Calculated properties

We ran rev-vdW-DF2 on Hg$_{3}$Cd$_{3}$S$_{2}$Se$_{4}$ (P3m1) and found that its unit cell volume is 345.1 Å³, its number of formula units Z is 1 and its volume per atom is 28.76 Å³. When Ca2PbSnTeSe3 (Pmmm) is calculated with r2SCAN+rVV10, the unit cell volume is 228.2 Å³ and the number of formula units Z is 1. We ran r²SCAN on Nb6SbAl (Pm-3) and found that its volume of the unit cell is 143.6 Å³ and its number of atoms in the cell is 8. We ran WC on Ni2CuSn (F-43m) and found that its unit cell volume (16 atoms) is 206.1 Å³. We ran PBEsol on Bi$_{2}$SnIn$_{5}$SbTe (P1) and found that its unit cell volume is 364.2 Å³ and its number of formula units Z is 1. We ran r2SCAN+U on WMn$_{3}$O$_{6}$ (R3) and found that its volume of the conventional unit cell (hexagonal axes) is 345.6 Å³ and its number of atoms in the cell is 30. We ran LDA on CdInSbTe (R3m) and found that its unit cell volume (hexagonal axes, 12 atoms) is 395.9 Å³ and its volume per atom is 32.99 Å³. We ran LDA on GaB$_{3}$N$_{2}$Sb$_{2}$ (Pmm2) and found that its conventional cell volume is 116.9 Å³ and its number of formula units Z is 1. When C32H26P2O4 (P-1) is calculated with rVV10, the unit cell volume is 603.4 Å³ and the number of atoms in the cell is 64. When Pt$_{2}$AgO$_{2}$ (Imma) is calculated with r²SCAN, the cell volume V (Z = 4) is 289.6 Å³. When Co$_{5}$Fe (P$\bar{3}$m1) is calculated with r²SCAN, the cell volume is 66.66 Å³ and the number of atoms in the cell is 6. When Cu$_{2}$La$_{2}$Ge$_{2}$NH (P$\bar{4}$m2) is calculated with r²SCAN, the unit cell volume (8 atoms) is 142.4 Å³.